Calculated properties

## LiLuSTe (space group P3m1)
DFT (PBEsol) results
lowest optical phonon frequency at Γ (imaginary shown as negative): 85.50 cm^-1
relative permittivity εr (electronic contribution, averaged over directions): 6.613
long-wavelength refractive index n∞ averaged over polarisation directions: 2.572
birefringence (ne − no): -0.527

## Si (silicon) (space group P2_1/m)
DFT (PBEsol) results
lowest optical phonon frequency at Γ (imaginary shown as negative): 55.13 cm^-1

## NaLaSnO4 (space group P4/nmm)
r2SCAN+D3(BJ) results
lowest optical phonon frequency at Γ (imaginary shown as negative): -30.87 cm^-1
relative permittivity εr (electronic contribution, averaged over directions): 3.772
long-wavelength refractive index n∞ averaged over polarisation directions: 1.942
birefringence (ne − no): -0.024

## Ti2Sn (space group I4/mmm), +2.4% shear strain between [001] and [100]
hybrid DFT (HSE06) results
lowest optical phonon frequency at Γ (imaginary shown as negative): 188.9 cm^-1

## Ir2B (space group Pnnm)
PET-OMAD-S (machine-learned potential) results
lowest optical phonon frequency at Γ (imaginary shown as negative): -41.78 cm^-1

## Au5BiF8 (space group C2/m)
DFT (PBEsol) results
lowest optical phonon frequency at Γ (imaginary shown as negative): -56.44 cm^-1

## La2NiTe (space group R-3m), on the lattice of La2PtTe
hybrid DFT (HSE06) results
lowest optical phonon frequency at Γ (imaginary shown as negative): 52.12 cm^-1

## In2AlN3 (space group P-3m1), at 9 GPa
DFT (PBEsol) results
lowest optical phonon frequency at Γ (imaginary shown as negative): 122.4 cm^-1
isotropic average of the lattice thermal conductivity tensor at 300 K: 13.46 W m-1 K-1
in-plane (⊥ c) lattice thermal conductivity at 300 K: 13.03 W m-1 K-1
c-axis phonon thermal conductivity κph at T = 300 K: 14.35 W m-1 K-1
isotopically pure lattice thermal conductivity κ_pure at 300 K, averaged over x, y and z: 13.48 W m-1 K-1

## ordered InSbS1.5Se1.5 (space group R3m)
r2SCAN+D3(BJ) results
lowest optical phonon frequency at Γ (imaginary shown as negative): 18.41 cm^-1

## SrPd7 (space group Fm-3m)
hybrid DFT (HSE06) results
lowest optical phonon frequency at Γ (imaginary shown as negative): 81.76 cm^-1

## MgRuGe2O6 (space group C2/m)
DFT (PBEsol) results
lowest optical phonon frequency at Γ (imaginary shown as negative): -149.6 cm^-1

## NiAu4Ag (space group P4/mmm), +3% shear strain between [100] and [001]
DFT (PBEsol) results
lowest optical phonon frequency at Γ (imaginary shown as negative): 48.69 cm^-1

## PdCu2Ga (space group P4/mmm)
MACE-MPA-0 (machine-learned potential) results
lowest optical phonon frequency at Γ (imaginary shown as negative): 113.8 cm^-1

## Rb4GaI5 (space group I4)
DFT (r2SCAN) results
lowest optical phonon frequency at Γ (imaginary shown as negative): 28.58 cm^-1
relative permittivity εr (electronic contribution, averaged over directions): 3.062
long-wavelength refractive index n∞ averaged over polarisation directions: 1.750
birefringence (ne − no): -0.017

## ordered Mg0.125Cd0.875S0.125Se0.875 (space group P3m1), -1.5% biaxial strain in the (0001) plane, other dimensions held
DFT (PBEsol) results
lowest optical phonon frequency at Γ (imaginary shown as negative): 16.16 cm^-1

## TaAgCo4 (space group F-43m), on the lattice of TaRhCo4
PET-OMat-S (machine-learned potential) results
lowest optical phonon frequency at Γ (imaginary shown as negative): 127.5 cm^-1

## NbPd4 (space group I4/m), -1% biaxial strain in the (001) plane
DFT (r2SCAN) results
lowest optical phonon frequency at Γ (imaginary shown as negative): 133.0 cm^-1

## Ta2Pd (space group I4/mmm)
N12 results
lowest optical phonon frequency at Γ (imaginary shown as negative): 103.3 cm^-1

## Hf3GeO8 (space group I-42m)
DFT (r2SCAN) results
lowest optical phonon frequency at Γ (imaginary shown as negative): 89.36 cm^-1

## Fe2Pt (space group Fd-3m)
DFT (r2SCAN) results
lowest optical phonon frequency at Γ (imaginary shown as negative): 110.2 cm^-1

## CaAg3Ge (space group P4mm)
hybrid DFT (HSE06) results
lowest optical phonon frequency at Γ (imaginary shown as negative): 69.61 cm^-1

## Ba4MgSe5 (space group R-3m)
DFT (PBEsol) results
lowest optical phonon frequency at Γ (imaginary shown as negative): 39.95 cm^-1
relative permittivity εr (electronic contribution, averaged over directions): 5.991
long-wavelength refractive index n∞ averaged over polarisation directions: 2.448
birefringence (ne − no): 0.004

## LaNiAs (space group I4_1md)
SevenNet-0 (machine-learned potential) results
lowest optical phonon frequency at Γ (imaginary shown as negative): 61.55 cm^-1

## MgBi2Te4 (space group R-3m), +3.6% shear strain between [0001] and [1-100]
HSE06+D3(BJ) results
lowest optical phonon frequency at Γ (imaginary shown as negative): 30.18 cm^-1